Computed values

At the r²SCAN+U+rVV10 level, MoTl₂Cl₆ (I4/mmm) shows a unit cell volume of 468.4 Å³, a number of atoms in the cell of 18 and a volume per atom of 26.02 Å³.
According to HSE, Cr₃V (Immm) has a volume of the conventional unit cell of 91.96 Å³ and a number of atoms in the cell of 8.
According to GGA-PBEsol, wurtzite MgTe (P63mc) has a volume of the conventional unit cell (Z = 2) of 133.6 Å³.
According to r²SCAN, Be₃Rh₂ (I4/mmm) has a unit cell volume of 101.1 Å³, a number of formula units Z of 2 and a volume per atom of 10.11 Å³.
At the r²SCAN+rVV10 level, TiY₆F₂₂ (P1̄) shows a unit cell volume (Z = 4) of 1476 Å³.
At the PET-OMAD-S+D3(BJ) (machine-learned potential) level, C₅H₅ClIP (P2₁/m) shows a cell volume V of 379.1 Å³ and a number of atoms in the cell of 26.
At the HSE level, TiCu₂Cl₆ (R3̄) shows a volume of the conventional unit cell (hexagonal axes) of 713.3 Å³ and a number of atoms in the cell of 27.
According to GGA-PBEsol, ZrCo₂Si₂ (I4/mmm) has a cell volume of 131.2 Å³, a number of atoms in the cell of 10 and a volume per atom of 13.12 Å³.